First-principles data

When CaRu4As12 [Im-3] is calculated with r²SCAN, the interband ε2 (0.5 eV) is 38, the interband ε2 (0.75 eV) is 22, the interband ε2 (1 eV) is 11, the interband ε2 (1.25 eV) is 9.7, the interband ε2 (1.5 eV) is 7.0 and the interband ε2 (2 eV) is 8.2. We ran r²SCAN on Ti2PtN [R-3m] and found that its mean Bader basin volume (Ti) is 8.9 Å³, its mean Bader basin volume (Pt) is 21.9 Å³ and its mean Bader basin volume (N) is 10.9 Å³.